{"compound": "zirconium monosilicide (ZrSi)", "space_group": "P2₁/m, no. 11", "method": "DFT (r2SCAN)", "conventional cell volume [Å³]": 70.49, "number of atoms in the cell": 4}
{"compound": "NiP₂Si", "space_group": "P4̄m2, no. 115", "method": "DFT (LDA)", "conventional cell volume (Z = 1) [Å³]": 64.71}
{"compound": "RhRu₂", "space_group": "Cmcm, no. 63", "method": "DFT-PBEsol", "conventional cell volume [Å³]": 160.7, "number of formula units Z": 4, "volume per atom [Å³]": 13.39}
{"compound": "C₅N₄", "space_group": "I4̄3m, no. 217", "method": "hybrid DFT (HSE06)", "conventional cell volume [Å³]": 327.6, "number of atoms in the cell": 18, "volume per atom [Å³]": 18.20}
{"compound": "Al₂Au₂BaMg", "space_group": "P3̄m1, no. 164", "method": "DFT (r2SCAN)", "conventional cell volume [Å³]": 139.1, "number of formula units Z": 1, "volume per atom [Å³]": 23.18}
{"compound": "fluorite-type PtGa2", "space_group": "Fm-3m", "method": "RPBE", "conventional cell volume [Å³]": 222.6, "number of formula units Z": 4}
{"compound": "Li₃Se₂TaTe₂", "space_group": "Cmm2, no. 35", "method": "PET-OMat-S (machine-learned potential)", "conventional cell volume [Å³]": 541.9, "number of formula units Z": 2, "volume per atom [Å³]": 33.87}
{"compound": "Ba₂NiO₆U", "space_group": "Fm3̄m, no. 225", "method": "r2SCAN+U", "conventional cell volume (40 atoms) [Å³]": 582.8}
{"compound": "C2F6S", "space_group": "P21/m", "method": "HSE06+D3(BJ)", "conventional cell volume [Å³]": 264.2, "number of atoms in the cell": 18, "volume per atom [Å³]": 14.68}
{"compound": "GaLi₂Pt", "space_group": "F4̄3m, no. 216", "method": "DFT-PBEsol", "conventional cell volume (Z = 4) [Å³]": 214.7}
{"compound": "hcp lutecium", "method": "DFT-PBEsol", "conventional cell volume [Å³]": 55.20, "number of atoms in the cell": 2, "volume per atom [Å³]": 27.60}
{"compound": "Cl₂H₄NiO₂", "space_group": "C2/m, no. 12", "method": "DFT-PBE", "conventional cell volume [Å³]": 226.5, "number of atoms in the cell": 18}
{"compound": "Rb₂Te₃", "space_group": "Cmc2₁, no. 36", "method": "r2SCAN+rVV10", "conventional cell volume [Å³]": 806.4, "number of formula units Z": 4}
{"compound": "Ba₃F₁₀Np", "space_group": "Cmcm, no. 63", "method": "r2SCAN+U", "conventional cell volume [Å³]": 939.1, "number of atoms in the cell": 56, "volume per atom [Å³]": 16.77}
{"compound": "SiSn", "space_group": "P6₃/mmc, no. 194", "method": "DFT (LDA)", "conventional cell volume [Å³]": 86.35, "number of formula units Z": 2}
{"compound": "C₅La₄Ni₃", "space_group": "C2/m, no. 12", "method": "DFT (r2SCAN)", "conventional cell volume [Å³]": 404.2, "number of formula units Z": 2, "volume per atom [Å³]": 16.84}